Simulation summary

Crystal & Space group & Theory & Result \\
\hline
FeCmTeO6 & #163 & r2SCAN+U & conventional cell volume (18 atoms) 235.3 Å³ \\
alpha-Ti3O5 & - & DFT-r2SCAN & conventional cell volume (32 atoms) 369.3 Å³; volume per atom 11.54 Å³ \\
ZrNbSn & #139 & DFT-r2SCAN & conventional cell volume 255.0 Å³; number of atoms in the cell 12 \\
TiTaCo3Cu & #160 & r2SCAN+rVV10 & conventional cell volume (hexagonal axes) 220.6 Å³; number of atoms in the cell 18; volume per atom 12.25 Å³ \\
Y2Cu3Zn5 & #115 & DFT-r2SCAN & conventional cell volume (10 atoms) 168.8 Å³; volume per atom 16.88 Å³ \\
Nb3C2 & #127 & PET-OMat-S (machine-learned potential) & conventional cell volume (Z = 2) 123.9 Å³ \\
BaSrZn4 & #191 & DFT-PBEsol & conventional cell volume 152.3 Å³; number of formula units Z 1 \\
In2GaAs3 & P3m1 & DFT-r2SCAN & conventional cell volume (6 atoms) 159.2 Å³ \\
CoNiB2 & #26 & DFT-r2SCAN & conventional cell volume 62.32 Å³; number of formula units Z 2 \\
CuPdP & #129 & r2SCAN+rVV10 & conventional cell volume 80.70 Å³; number of atoms in the cell 6; volume per atom 13.45 Å³ \\
YPdCd & P-62m & DFT-r2SCAN & conventional cell volume (Z = 3) 194.5 Å³; volume per atom 21.61 Å³ \\
Mo3S4Se2 & Cm & rVV10 & conventional cell volume 360.4 Å³; number of atoms in the cell 18 \\
Ge2STe & #160 & rev-vdW-DF2 & conventional cell volume (hexagonal axes) 285.9 Å³; number of atoms in the cell 12 \\
ScTaCoSi2 & #12 & MACE-MPA-0 (machine-learned potential) & conventional cell volume (Z = 4) 296.5 Å³ \\
CsIBr6 & R-3 & DFT-r2SCAN & conventional cell volume (hexagonal axes) 883.8 Å³; number of atoms in the cell 24; volume per atom 36.83 Å³ \\
SrMg4Ge3 & #123 & DFT-HSE06 & conventional cell volume 181.7 Å³; number of atoms in the cell 8 \\